PBEsol predicts that tetragonal LuPa₉ (No. 129) has a volume of the unit cell (Z = 2) of 477.6 Å³ and a volume per atom of 23.88 Å³.

PET-OMat-S (machine-learned potential) gives trigonal Ga₃Al₃N₅Sb (No. 156) a volume of the unit cell (12 atoms) of 163.9 Å³.

r2SCAN predicts that tetragonal MgLaZnIn₂ (No. 107) has a volume of the unit cell (Z = 2) of 243.5 Å³ and a volume per atom of 24.35 Å³.

r2SCAN predicts that orthorhombic Ca₂Pd₂Ag (No. 71) has a volume of the unit cell (10 atoms) of 218.0 Å³ and a volume per atom of 21.80 Å³.

GFN1-xTB (tight binding) predicts that trigonal Si₃Ge₅ (No. 156) has a volume of the unit cell of 186.8 Å³ and a number of atoms in the cell of 8.

rev-vdW-DF2 gives hexagonal tantalum(III) nitride (No. 194) a volume of the unit cell (4 atoms) of 42.58 Å³ and a volume per atom of 10.65 Å³.

rev-vdW-DF2 predicts that trigonal GaGe₂BiSe₅ (No. 156) has a volume of the unit cell of 219.5 Å³ and a number of atoms in the cell of 9.

MS-PBEl predicts that rhombohedral Ag₄CaSb₂ (No. 166) has a volume of the unit cell (hexagonal axes) of 468.6 Å³ and a number of formula units Z of 3.

optB86b-vdW gives tetragonal TiFePt₂ (No. 139) a volume of the unit cell (Z = 2) of 114.3 Å³.

PBEsol predicts that tetragonal IrCu₂ (No. 139) has a volume of the unit cell of 74.36 Å³ and a number of atoms in the cell of 6.

SevenNet-0 (machine-learned potential) predicts that SrO2 (Pa-3) has a volume of the unit cell (Z = 4) of 191.0 Å³ and a volume per atom of 15.92 Å³.

r2SCAN predicts that hexagonal Os₂B₃ (No. 187) has a volume of the unit cell of 95.50 Å³ and a number of atoms in the cell of 10.